| compound | space group | theory | result |
|---|---|---|---|
| ZnCu2Y6 | Immm | r2SCAN | Y-4d N(EF) per eV per Y atom 0.91; Cu-3d N(EF) per eV per Cu atom 0.097; Zn-3d N(EF) per eV per Zn atom 0.015 |
| Be5Ir | F-43m | r2SCAN | Ir-5d N(EF) per eV per Ir atom 0.57 |
| ScLa5Se6 | C2/m | r2SCAN+rVV10 | La-5d N(EF) per eV per La atom 0.87; La-4f N(EF) per eV per La atom 0.22; Sc-3d N(EF) per eV per Sc atom 1.28; Se-4p N(EF) per eV per Se atom 0.070 |
| WTa3Te2S6 | Imm2 | r2SCAN+rVV10 | Ta-5d N(EF) per eV per Ta atom 1.17; W-5d N(EF) per eV per W atom 0.70; Te-5s N(EF) per eV per Te atom 0.012; Te-5p N(EF) per eV per Te atom 0.40; S-3p N(EF) per eV per S atom 0.15 |
| SnSrAs | P4/nmm | r2SCAN+rVV10 | Sr-4d N(EF) per eV per Sr atom 0.11; Sn-5s N(EF) per eV per Sn atom 0.047; Sn-5p N(EF) per eV per Sn atom 0.36; As-4s N(EF) per eV per As atom 0.003; As-4p N(EF) per eV per As atom 0.32 |
| Rh3Na2O6 | C2/m | r2SCAN | Rh-4d N(EF) per eV per Rh atom 0.73; O-2p N(EF) per eV per O atom 0.20 |
| Y6TeSe2S3 | C2/m | r2SCAN | Y-4d N(EF) per eV per Y atom 0.54; Te-5s N(EF) per eV per Te atom 0.004; Te-5p N(EF) per eV per Te atom 0.068; Se-4p N(EF) per eV per Se atom 0.056; S-3p N(EF) per eV per S atom 0.035 |
| TaV3Mn4 | Pmmm | r2SCAN | Ta-5d N(EF) per eV per Ta atom 0.55; V-3d N(EF) per eV per V atom 0.40; Mn-3d N(EF) per eV per Mn atom 0.49 |
| wurtzite HgTe | P63mc | r2SCAN+rVV10 | Hg-5d N(EF) per eV per Hg atom 0.001; Te-5s N(EF) per eV per Te atom 0.00; Te-5p N(EF) per eV per Te atom 0.007 |
| SnGa3Zn4Ca2 | P-4m2 | r2SCAN | Ca-3d N(EF) per eV per Ca atom 0.27; Zn-3d N(EF) per eV per Zn atom 0.012; Ga-4s N(EF) per eV per Ga atom 0.042; Ga-4p N(EF) per eV per Ga atom 0.49; Sn-5s N(EF) per eV per Sn atom 0.042; Sn-5p N(EF) per eV per Sn atom 0.27 |
| BaMn2Am2O7 | I4/mmm | r2SCAN+U | Ba-5d N(EF) per eV per Ba atom 0.005; Mn-3d N(EF) per eV per Mn atom 0.19; Am-6d N(EF) per eV per Am atom 0.052; Am-5f N(EF) per eV per Am atom 0.86; O-2p N(EF) per eV per O atom 0.060 |
| CoFeV | I4mm | r2SCAN | V-3d N(EF) per eV per V atom 0.94; Fe-3d N(EF) per eV per Fe atom 0.55; Co-3d N(EF) per eV per Co atom 0.62 |
| ZrY5Sb6 | C2/m | r2SCAN+rVV10 | Y-4d N(EF) per eV per Y atom 0.26; Zr-4d N(EF) per eV per Zr atom 0.72; Sb-5s N(EF) per eV per Sb atom 0.002; Sb-5p N(EF) per eV per Sb atom 0.084 |
| Zn3Cs2GeAs4 | C222 | r2SCAN+rVV10 | Zn-3d N(EF) per eV per Zn atom 0.007; Ge-4s N(EF) per eV per Ge atom 0.031; Ge-4p N(EF) per eV per Ge atom 0.002; As-4s N(EF) per eV per As atom 0.00; As-4p N(EF) per eV per As atom 0.16 |
| CuIrLaCa | Amm2 | r2SCAN | Ca-3d N(EF) per eV per Ca atom 0.35; La-5d N(EF) per eV per La atom 0.63; La-4f N(EF) per eV per La atom 0.080; Ir-5d N(EF) per eV per Ir atom 0.27; Cu-3d N(EF) per eV per Cu atom 0.053 |
| Ag3RhSr4 | Pmm2 | r2SCAN | Sr-4d N(EF) per eV per Sr atom 0.51; Rh-4d N(EF) per eV per Rh atom 0.48; Ag-4d N(EF) per eV per Ag atom 0.028 |